First-principles data

Crystal, Symmetry, Theory, Result
MoSi4W, C2/m, r2SCAN meta-GGA, unscreened Drude plasma frequency ħω_p 2.54 eV; minimum unscreened ħω_p over polarizations 2.39 eV; energy of the lowest plasmon mode 22.07 eV; interband absorption onset energy 0.88 eV; solar energy absorption of an opaque layer 56 %; light transmittance τv of a 10 nm layer 26 %
Ni9GaAl2, P4/mmm, r2SCAN meta-GGA, unscreened Drude plasma frequency ħω_p 4.08 eV; minimum unscreened ħω_p over polarizations 3.86 eV; energy of the lowest plasmon mode 19.15 eV; plasmonic figure of merit −ε′/ε″ at 633 nm 0.50; solar energy absorption of an opaque layer 34 %; light transmittance τv of a 10 nm layer 19 %
Al3AuNiPtZr3, P-6, r2SCAN meta-GGA, unscreened Drude plasma frequency ħω_p 2.63 eV; minimum unscreened ħω_p over polarizations 1.67 eV; energy of the lowest plasmon mode 16.17 eV; solar energy absorption of an opaque layer 42 %; light transmittance τv of a 10 nm layer 21 %; hyperbolic bandwidth 0.00 eV
Hf3ZnO, Cmcm, r2SCAN meta-GGA, unscreened Drude plasma frequency ħω_p 3.81 eV; minimum unscreened ħω_p over polarizations 2.24 eV; energy of the lowest plasmon mode 16.23 eV; solar energy absorption of an opaque layer 47 %; light transmittance τv of a 10 nm layer 28 %; hyperbolic bandwidth 0.00 eV
FeO6Sr2Zr, P4/mmm, r²SCAN+U, unscreened Drude plasma frequency ħω_p 2.10 eV; minimum unscreened ħω_p over polarizations 1.46 eV; energy of the lowest plasmon mode 1.19 eV; width Δ(ħω) of the transparency band above the plasmon 0.94 eV; solar energy absorption of an opaque layer 80 %; light transmittance τv of a 10 nm layer 81 %
Bi2IrMg8, C2/m, r2SCAN meta-GGA, unscreened Drude plasma frequency ħω_p 4.11 eV; minimum unscreened ħω_p over polarizations 3.16 eV; energy of the lowest plasmon mode 12.33 eV; solar energy absorption of an opaque layer 39 %; light transmittance τv of a 10 nm layer 15 %; hyperbolic bandwidth 0.00 eV
B5Ba2Ru3, C2, r2SCAN meta-GGA, unscreened Drude plasma frequency ħω_p 2.52 eV; minimum unscreened ħω_p over polarizations 1.77 eV; energy of the lowest plasmon mode 12.24 eV; solar energy absorption of an opaque layer 54 %; light transmittance τv of a 10 nm layer 30 %; hyperbolic bandwidth 0.00 eV
Au2BaSn2, P4/nmm, r2SCAN meta-GGA, unscreened Drude plasma frequency ħω_p 4.97 eV; minimum unscreened ħω_p over polarizations 3.62 eV; energy of the lowest plasmon mode 11.09 eV; plasmonic figure of merit −ε′/ε″ at 633 nm 0.33; solar energy absorption of an opaque layer 39 %; light transmittance τv of a 10 nm layer 34 %
MgPd4Y3, P4/mmm, r2SCAN meta-GGA, unscreened Drude plasma frequency ħω_p 5.23 eV; minimum unscreened ħω_p over polarizations 5.09 eV; energy of the lowest plasmon mode 11.22 eV; plasmonic figure of merit −ε′/ε″ at 633 nm 1.4; solar energy absorption of an opaque layer 34 %; light transmittance τv of a 10 nm layer 54 %
Fe3Ge2Mn3, P-6m2, r2SCAN meta-GGA, unscreened Drude plasma frequency ħω_p 3.13 eV; energy of the lowest plasmon mode 17.75 eV; solar energy absorption of an opaque layer 43 %; light transmittance τv of a 10 nm layer 22 %; average imaginary part of the interband relative permittivity (800–2500 nm) 38
BaGe3, P6_3/mmc, r2SCAN meta-GGA, unscreened Drude plasma frequency ħω_p 5.64 eV; minimum unscreened ħω_p over polarizations 2.53 eV; energy of the lowest plasmon mode 11.56 eV; solar energy absorption of an opaque layer 47 %; hyperbolic bandwidth 1.47 eV
CsCl-type CuZr, -, r2SCAN meta-GGA, unscreened Drude plasma frequency ħω_p 4.61 eV; energy of the lowest plasmon mode 13.94 eV; plasmonic figure of merit −ε′/ε″ at 633 nm 0.20; solar energy absorption of an opaque layer 42 %; light transmittance τv of a 10 nm layer 33 %; average imaginary part of the interband relative permittivity (800–2500 nm) 37
CuFeSc2, P4/mmm, r2SCAN meta-GGA, unscreened Drude plasma frequency ħω_p 5.31 eV; minimum unscreened ħω_p over polarizations 4.91 eV; energy of the lowest plasmon mode 13.24 eV; plasmonic figure of merit −ε′/ε″ at 633 nm 0.15; solar energy absorption of an opaque layer 43 %; light transmittance τv of a 10 nm layer 37 %
AgCIrLa2, P4/mmm, r2SCAN meta-GGA, unscreened Drude plasma frequency ħω_p 4.00 eV; minimum unscreened ħω_p over polarizations 3.72 eV; energy of the lowest plasmon mode 8.15 eV; plasmonic figure of merit −ε′/ε″ at 633 nm 0.37; solar energy absorption of an opaque layer 48 %; light transmittance τv of a 10 nm layer 34 %
Ti2RuIn, P4/mmm, r2SCAN meta-GGA, unscreened Drude plasma frequency ħω_p 3.33 eV; minimum unscreened ħω_p over polarizations 3.17 eV; energy of the lowest plasmon mode 13.35 eV; solar energy absorption of an opaque layer 44 %; light transmittance τv of a 10 nm layer 17 %; hyperbolic bandwidth 0.00 eV
Ni2TiZn, P4/mmm, r2SCAN meta-GGA, unscreened Drude plasma frequency ħω_p 4.66 eV; minimum unscreened ħω_p over polarizations 4.33 eV; energy of the lowest plasmon mode 14.16 eV; solar energy absorption of an opaque layer 45 %; light transmittance τv of a 10 nm layer 25 %; hyperbolic bandwidth 0.00 eV